DFT results

Q: What does r2SCAN give for CeRuSi in P4/nmm?
A: The mean imaginary dielectric constant ε₂ due to interband transitions at wavelengths of 800 to 2500 nm is 28.

Task: estimate the r2SCAN+rVV10 result for Im-3m Nb(110) on C2/c Ta2O5(100) (remark: this method failed a lab check: work of separation).
Answer: work of separation 2.28 J/m²

Task: estimate the r2SCAN+rVV10 shifted to the HSE06 gap result for LaInS3 in P21/m.
Answer: threshold energy for direct absorption of 1 per micrometer 2.97 eV, theoretical optical absorption onset relative to E_g 0.16 eV, threshold energy for direct absorption of 10 per micrometer 3.42 eV, coefficient of direct absorption for 589 nm light 0.00 per μm and ideal solar cell efficiency for a 0.5 μm thick absorber with direct absorption only 4.5 %

Task: estimate the r2SCAN+rVV10 result for Sn5Sb4Se in I4/mmm.
Answer: real part of the relative permittivity at 633 nm -28 and imaginary part of the dielectric function at 633 nm 29

Task: estimate the derived from a symmetry test for piezoelectricity result for BiAl(BO3)2 in R-3.
Answer: sensor FOM (clamped thin film) 0.0 GV/m

Task: estimate the r2SCAN with HSE06 band edges result for Mg on In's site in InGa7As8 in F-43m (in the growth that favours it most).
Answer: defect formation energy of the 0 charge state for E_F at the valence band edge 0.87 eV and defect formation energy of the -1 charge state for E_F at the valence band edge 0.90 eV

Q: What does PET-OMat-S (machine-learned potential) give for Ti4NbCo3 in P4/mmm?
A: The bulk modulus B_0 is 150 GPa.

Task: estimate the r2SCAN+rVV10 shifted to the HSE06 gap result for K(NH3)2I in C2/c.
Answer: index of refraction at 589 nm approximately perpendicular to the bc-plane 1.67, refractive index along the b axis at 589 nm 1.69 and index of refraction at 589 nm for light polarized 4° from the c-axis 1.73

Q: What does r2SCAN give for Al2GaB2P5 in Cm?
A: The average volume per atom is 16.6 Å3/atom.

Task: estimate the r2SCAN+rVV10 result for C20H19N in P-1.
Answer: energy above the convex hull 132 meV/atom, E_coh per atom 5.12 eV/atom and density 1.29 g/cm³

Task: estimate the SevenNet-0 (machine-learned potential) result for MgSeF in C2/m.
Answer: wavenumber of the lowest-lying optical phonon at the Brillouin zone centre (negative if imaginary) 22.02 1/cm

Q: What does r2SCAN give for Zr4NbZn3 in P4/mmm?
A: The occupation n_4d per Zr atom is 3.4, the DOS-weighted average of E − E_F over occupied Zr 4d states is -1.52 eV, the occupation n_4d per Nb atom is 4.4, the DOS-weighted average of E − E_F over occupied Nb 4d states is -1.28 eV, the occupation n_3d per Zn atom is 9.9 and the DOS-weighted average of E − E_F over occupied Zn 3d states is -7.18 eV.

Task: estimate the r2SCAN+U result for a random substitutional alloy of V0.25Mn0.75O2 in P42/mnm.
Answer: mean V–O NN distance 1.91 Å and mean Mn–O NN distance 1.89 Å

Q: What does r2SCAN+rVV10 give for a-Ti0.73Pb0.27O1.73 (remark: a learned potential made the glass)?
A: The clamped-ion relative permittivity is 5.39 and the ε_s is 32.8.

Task: estimate the r2SCAN result for Ni2ZnAl in P4/mmm.
Answer: CIELAB lightness 76, redness (a*) 0.00, color parameter b* 11 and C*_ab 11

Task: estimate the r2SCAN result for Ta3Ru in Cmcm.
Answer: CIELAB lightness 84, redness (a*) 0.00, color parameter b* 3 and C*_ab 3

Q: What does r2SCAN give for Ag2CuSnS4 in I-4?
A: The Ag 4d partial density of states at the Fermi level per eV per Ag atom is 0.41, the Cu 3d partial density of states at the Fermi level per eV per Cu atom is 1.12, the Sn 5s partial density of states at the Fermi level per eV per Sn atom is 0.010, the Sn 5p partial density of states at the Fermi level per eV per Sn atom is 0.046 and the S 3p partial density of states at the Fermi level per eV per S atom is 0.76.

Task: estimate the r2SCAN result for the Ag2CuInS4 (100) surface in I-4 (8.4 Å thick layer).
Answer: mean density of states in a window of roughly ±0.2 eV centred on E_F 0.424 states/eV per atom

Task: estimate the r2SCAN + spin-orbit coupling result for Hf3CoRh2 in P4/mmm.
Answer: m_L(Co) with spins along the c direction 0.071 μ_B, m_L(Rh) with spins along the c direction 0.004 μ_B, μ_orb of Co (spins ∥ a) 0.075 μ_B and μ_orb of Rh (spins ∥ a) 0.007 μ_B

Task: estimate the r2SCAN result for La2Pd2Ag in P4/mbm.
Answer: average volume per atom 24.2 Å3/atom

Q: What does rVV10 give for GeSeSO8 in Cm?
A: The formation enthalpy is -0.97 eV/atom.

Task: estimate the r2SCAN result for Pt5InSb in P4/mmm.
Answer: worst-axis resistivity scaling figure of merit ρ_0 × λ 37.3 ×10⁻¹⁶ Ω m²

Task: estimate the r2SCAN+rVV10 result for CH3KN2O in Pbca.
Answer: 1D u_rms(K) at 298 K 0.148 Å, 1D u_rms(C) at 298 K 0.123 Å, 1D u_rms(O) at 298 K 0.144 Å, 1D u_rms(N) at 298 K 0.146 Å and 1D u_rms(H) at 298 K 0.188 Å

Q: What does r2SCAN give for BaAg2GeSe2S2 in C2 (remark: signs depend on the cell's orientation)?
A: The second-order non-linear optical coefficient d23 is 14.7 pm/V, the second-order non-linear optical coefficient d16 is -12.6 pm/V, the second-order non-linear optical coefficient d22 is -3.22 pm/V and the second-order non-linear optical coefficient d14 is -0.14 pm/V.

Task: estimate the r2SCAN result for TiFeNiPt in Pmmm.
Answer: saturation magnetisation μ_0M_s 0.42 T and spin polarization at E_F -81 %

Q: What does r2SCAN+rVV10 give for FrMnTe2 in C2/c?
A: The formation enthalpy is -0.78 eV/atom.

Task: estimate the r2SCAN result for Ba3Al10GeO20 in C2/m.
Answer: 1D u_rms(Ba) at 0 K 0.037 Å, 1D u_rms(Al) at 0 K 0.043 Å, 1D u_rms(Ge) at 0 K 0.033 Å and 1D u_rms(O) at 0 K 0.055 Å

Task: estimate the HSE06 result for Rb3V(PO4)2 in P-3m1.
Answer: theoretical direct band gap 3.19 eV

Q: What does r2SCAN+rVV10 give for K2TiAt6 in Fm-3m?
A: The electric field gradient V_zz at K is 0.00 ×10²¹ V/m², the electric field gradient V_zz at Ti is 0.00 ×10²¹ V/m², the electric field gradient V_zz at At is 62.3 ×10²¹ V/m² and the EFG asymmetry parameter η at the At site is 0.00.

Q: What does r2SCAN+rVV10 give for Na4MnNp3Se8 in R-3m?
A: The average volume per atom is 25.3 Å3/atom.

Task: estimate the r2SCAN+U result for Tl2UBr2Cl4 in C2/m.
Answer: electric field gradient V_zz at Tl -4.81 ×10²¹ V/m², EFG asymmetry parameter η at the Tl site 0.72, electric field gradient V_zz at Br 5.01 ×10²¹ V/m², EFG asymmetry parameter η at the Br site 0.05, magnitude of e²qQ/h at the Br site 37.4 MHz and highest-frequency Br NQR line 18.7 MHz

Q: What does HLE17 give for YBr2Cl in P1?
A: The directional harmonic mean hole mass ⟨1/m_h*⟩⁻¹ is 1.909 m_0.